Computed values

IrFe3HfSc in P63mc by PBE -> unit cell volume 175.0 Å³, number of atoms in the cell 12
WAlLa2N5 in P21/c by r²SCAN -> conventional cell volume 549.7 Å³, number of formula units Z 4, volume per atom 15.27 Å³
Cu2Rh in P4/nmm by r²SCAN -> conventional cell volume 73.98 Å³, number of atoms in the cell 6
Ag4BrCl3 in Amm2 by PBEsol -> volume of the unit cell 440.2 Å³, number of formula units Z 2
Co4V3TaGe4 in Cc by MACE-MPA-0 (machine-learned potential) -> unit-cell volume (Z = 4) 637.3 Å³
ZnCu2Pt in P4/mmm by r²SCAN -> volume of the unit cell 51.48 Å³, number of formula units Z 1
Tl2Co2Te2Cl in Cmmm by r2SCAN+rVV10 -> volume of the unit cell (28 atoms) 700.3 Å³
Rh2TiHfSi2 in Pmn21 by vdW-DF-cx -> unit-cell volume (12 atoms) 178.6 Å³
RbMnCmWO6 in P21 by r2SCAN+U -> cell volume (20 atoms) 286.4 Å³, volume per atom 14.32 Å³
BiHgAgS3 in Cc by PET-OMAD-S (machine-learned potential) -> conventional cell volume (24 atoms) 540.3 Å³, volume per atom 22.51 Å³
HfVO4 in P21/c by r²SCAN -> unit cell volume 255.2 Å³, number of formula units Z 4
RuKRb2F6 in Fm-3m by r²SCAN -> unit cell volume (40 atoms) 714.8 Å³
TiSn3O8 in R-3 by rigid-ion Morse (force field) -> volume of the conventional unit cell (hexagonal axes) 388.6 Å³, number of atoms in the cell 36
SbSeI in Pnma by rev-vdW-DF2 -> unit-cell volume 382.1 Å³, number of formula units Z 4
AlNi2W in Fm-3m by PBEsol -> cell volume (16 atoms) 200.1 Å³, volume per atom 12.51 Å³
Ni3Pt3Fe2 in Pmm2 by PBEsol -> volume of the conventional unit cell 100.9 Å³, number of atoms in the cell 8, volume per atom 12.62 Å³